Calculated properties

Calculations on ordered Na2AgP0.5Sb0.5 in Amm2, No. 38 with optB88-vdW yield a unit cell volume (16 atoms) of 384.7 Å³.
Calculations on BiI2SbSe2 in Pmc2_1, No. 26 with PET-OMAD-S+D3(BJ) (machine-learned potential) yield a unit cell volume of 343.7 Å³ and a number of atoms in the cell of 12.
With SCAN+rVV10, we obtain for AlAsSiSe in P3m1 a unit cell volume of 96.17 Å³, a number of atoms in the cell of 4 and a volume per atom of 24.04 Å³.
With DFT-r2SCAN, we obtain for Li2CdSiSe2Te2 in C2 a unit cell volume of 432.4 Å³ and a number of atoms in the cell of 16.
With DFT-r2SCAN, we obtain for YTa3N6 in P63/m a unit cell volume (20 atoms) of 256.0 Å³.
Calculations on HfPt2S6 in C2/m, No. 12 with r2SCAN+D3(BJ) yield a unit cell volume of 368.6 Å³ and a number of formula units Z of 2.
Calculations on CSi3 in P-3m1, No. 164 with PET-OMAD-S (machine-learned potential) yield a unit cell volume of 116.0 Å³, a number of atoms in the cell of 8 and a volume per atom of 14.50 Å³.
With SOGGA, we obtain for AlCuPdRh in F-43m, No. 216 a unit cell volume of 207.4 Å³ and a number of formula units Z of 4.
Calculations on C20H8N2S4 in P21 with rev-vdW-DF2 yield a unit cell volume (Z = 2) of 812.3 Å³.
With DFT-PBEsol, we obtain for AlB2-type titanium diboride in P6/mmm, No. 191 a unit cell volume of 25.11 Å³ and a number of formula units Z of 1.
Calculations on ordered Hf0.5Ti0.5O2 in C2/m, No. 12 with DFT-PBEsol yield a unit cell volume of 302.4 Å³ and a number of atoms in the cell of 24.
Calculations on La2Ru in Pnma, No. 62 with DFT-r2SCAN yield a unit cell volume of 334.9 Å³ and a number of atoms in the cell of 12.
With DFT-PBEsol, we obtain for lithium arsenide (Li3As) in Immm, No. 71 a unit cell volume (8 atoms) of 112.2 Å³.
Calculations on Cl2SeSr2 in Ibam, No. 72 with PBE+D3(BJ) yield a unit cell volume (Z = 4) of 688.5 Å³.
With DFT-r2SCAN, we obtain for Ba3Bi4RhSc in Cm, No. 8 a unit cell volume (Z = 16) of 5050 Å³.
Calculations on Mg2Pb in Fm-3m with PET-OMATPES (a learned potential that was trained on r2SCAN), at its own relaxed structure and not DFT's yield a unit cell volume (Z = 4) of 318.6 Å³ and a volume per atom of 26.55 Å³.
Calculations on H4LiNa3 in Pm-3m, No. 221 with DFT-r2SCAN yield a unit cell volume of 100.2 Å³, a number of formula units Z of 1 and a volume per atom of 12.52 Å³.
With revPBE+D3, we obtain for CuB2O4 in I-42d a unit cell volume (84 atoms) of 755.2 Å³.
With MACE-MPA-0 (machine-learned potential), we obtain for ordered ZnSn0.5Ge0.5O3 in R3, No. 146 a unit cell volume (hexagonal axes) of 324.4 Å³, a number of atoms in the cell of 30 and a volume per atom of 10.81 Å³.
Calculations on Co3Ni2Si10 in C2/m, No. 12 with DFT-r2SCAN yield a unit cell volume of 378.0 Å³ and a number of atoms in the cell of 30.
Calculations on Cd2Hg2ZnSe5 in I-4m2 with DFT-r2SCAN yield a unit cell volume of 556.2 Å³ and a number of atoms in the cell of 20.
With PET-MAD-S 1.6 (machine-learned potential), we obtain for hafnium nitride (HfN) in P6_3/mmc, No. 194 a unit cell volume (4 atoms) of 45.99 Å³.
With r2SCAN+rVV10, we obtain for BiCe3Rb4Te8 in R-3m, No. 166 a unit cell volume (hexagonal axes, 48 atoms) of 1892 Å³.
With DFT-r2SCAN, we obtain for AgF6Na2 in P4_2/mnm, No. 136 a unit cell volume of 258.7 Å³, a number of formula units Z of 2 and a volume per atom of 14.37 Å³.